DFT results

We ran r2SCAN on TaGeW₂Si₂ (Amm2) (P = 15 GPa) and found that its maximum distance from Ge to its first-shell neighbors is 3.294 Å and its ΔV/V0 is -6.209 %.
We ran r2SCAN on ordered Ba₀.₅Sr₀.₅PtGe₃ (Amm2) (under uniaxial strain of -1% in the [001] direction) and found that its maximum distance from Ge to its first-shell neighbors is 2.733 Å.